According to r2SCAN+rVV10, YSmRb$_{2}$Se$_{4}$ (#10) has a DOS effective mass m$_{d}$* of the conduction band of 1.3 m_0, a N$_{c}$ at 300 K of 3.5e+19 per cm³, a gap to the next-higher conduction band of 0.00 eV, an effective mass of holes of 0.73 m_0, a hole density-of-states effective mass of 1.4 m_0 and a valence band effective density of states N$_{v}$ at 300 K of 4.4e+19 per cm³.

At the r2SCAN level, BeCaCl$_{4}$ (#141) shows a DOS effective mass m$_{d}$* of the conduction band of 11 m_0, a N$_{c}$ at 300 K of 8.6e+20 per cm³, a gap to the next-higher conduction band of 0.00 eV, an effective mass of holes of 3.0 m_0, a hole density-of-states effective mass of 4.4 m_0 and a valence band effective density of states N$_{v}$ at 300 K of 2.3e+20 per cm³.

At the r2SCAN+rVV10 level, Sc$_{2}$ErK$_{3}$Te$_{6}$ (#12) shows a DOS effective mass m$_{d}$* of the conduction band of 1.8 m_0, a N$_{c}$ at 300 K of 5.9e+19 per cm³, a gap to the next-higher conduction band of 0.12 eV, an effective mass of holes of 0.46 m_0, a hole density-of-states effective mass of 0.93 m_0 and a valence band effective density of states N$_{v}$ at 300 K of 2.2e+19 per cm³.

At the r2SCAN level, lead(II) zirconate (#32) shows a DOS effective mass m$_{d}$* of the conduction band of 0.68 m_0, a N$_{c}$ at 300 K of 1.4e+19 per cm³, a gap to the next-higher conduction band of 0.00 eV, an effective mass of holes of 0.84 m_0, a hole density-of-states effective mass of 1.7 m_0 and a valence band effective density of states N$_{v}$ at 300 K of 5.5e+19 per cm³.

At the r2SCAN level, Ag$_{2}$ClF$_{2}$ (#70) shows a DOS effective mass m$_{d}$* of the conduction band of 3.7 m_0, a N$_{c}$ at 300 K of 1.7e+20 per cm³, a spacing of the two lowest conduction bands in the spin channel of the CBM of 0.00 eV, an effective mass of holes of 2.6 m_0, a hole density-of-states effective mass of 4.0 m_0 and a valence band effective density of states N$_{v}$ at 300 K of 2e+20 per cm³.

At the r2SCAN+rVV10 level, TiLa$_{3}$K$_{3}$S$_{8}$ (#166) shows a DOS effective mass m$_{d}$* of the conduction band of 1.9 m_0, a N$_{c}$ at 300 K of 6.7e+19 per cm³, a gap to the next-higher conduction band of 0.09 eV, an effective mass of holes of 1.4 m_0, a hole density-of-states effective mass of 2.8 m_0 and a valence band effective density of states N$_{v}$ at 300 K of 1.2e+20 per cm³.

According to r2SCAN, KOsTeO6 (P312) has a DOS effective mass m$_{d}$* of the conduction band of 4.5 m_0, a N$_{c}$ at 300 K of 2.4e+20 per cm³, a spacing of the two lowest conduction bands in the spin channel of the CBM of 0.54 eV, an effective mass of holes of 4.6 m_0, a hole density-of-states effective mass of 7.2 m_0 and a valence band effective density of states N$_{v}$ at 300 K of 4.9e+20 per cm³.

According to r2SCAN, OsGd$_{2}$NaO$_{6}$ (#14) has a DOS effective mass m$_{d}$* of the conduction band of 8.1 m_0, a N$_{c}$ at 300 K of 5.8e+20 per cm³, a spacing of the two lowest conduction bands in the spin channel of the CBM of 0.00 eV, an effective mass of holes of 4.6 m_0, a hole density-of-states effective mass of 7.5 m_0 and a valence band effective density of states N$_{v}$ at 300 K of 5.2e+20 per cm³.